DFT results

| Crystal | Symmetry | System | Theory | Remark | Result |
|---|---|---|---|---|---|
| tetragonal ScRhAu₂ | No. 119 | Cu atom occupying an Au lattice site (Cu_Au) (site 2 of 2), 1 of 16 replaced | r2SCAN meta-GGA | - | substitution energy 0.6 eV |
| Ba4TeSe3 | Pmmm | at 300 K | r2SCAN+rVV10 | - | percentage ratio of third-order to harmonic forces under classical thermal sampling 20; percent 4-phonon contribution to τ⁻¹ of heat-carrying phonons 14; coherence contribution to lattice thermal conductivity in percent 3 |
| rhombohedral HfTaV₂O₆ | No. 146 | pressure: 5 GPa | r2SCAN meta-GGA | - | unit-cell parameter a 5.120 Å; lattice constant c 14.61 Å; crystal density 8.369 g/cc; mean distance to the closest neighbouring atom 2.033 Å; shortest bond length from V to its first coordination sphere 2.064 Å; first-shell V bond distance (max.) 2.121 Å |
| amorphous Sb41Se50Te9 | - | - | r2SCAN with HSE06's shift | a learned potential made the glass | refractive index at a wavelength of 1550 nm 3.628 |